Formula; Space group; Functional; Result
Cr3Mn; P4/mmm; r2SCAN; "unit cell volume 53.96 Å³; number of formula units Z 1"
CaMgAsI; Pmm2; WC; "unit cell volume 142.8 Å³; number of formula units Z 1"
AmCuFrS3; Cmcm, orthorhombic; r²SCAN+rVV10; volume of the conventional unit cell (Z = 4) 639.4 Å³
VZrTi2Si4; Pmmm, orthorhombic; PET-OMAD-S (machine-learned potential); "cell volume 116.7 Å³; number of formula units Z 1; volume per atom 14.59 Å³"
Li3KSiS4; P-1, triclinic; r2SCAN; "volume of the unit cell 746.3 Å³; number of formula units Z 4; volume per atom 20.73 Å³"
Zn2Cd3Se4Te; Imm2, orthorhombic; LDA; "unit cell volume 517.3 Å³; number of formula units Z 2"
K2VO6P; P2_12_12, orthorhombic; r2SCAN; "cell volume V 624.4 Å³; number of atoms in the cell 40"
Al2Ru3Ce5; R3, rhombohedral; r2SCAN; "conventional cell volume (hexagonal axes) 1379 Å³; number of atoms in the cell 60"
Ge2SnCl4F4; C2/m, monoclinic; vdW-DF-cx; cell volume V (22 atoms) 454.7 Å³
Zn4Cd2S3TeSe2; Cm, monoclinic; Stillinger-Weber (force field); "unit cell volume 570.6 Å³; number of formula units Z 2"
KY2CuS4; Cmcm; PBEsol; "cell volume V (32 atoms) 702.4 Å³; volume per atom 21.95 Å³"
Au3AgCu2Sn2; Pm; TPSS; "unit cell volume 139.5 Å³; number of formula units Z 1"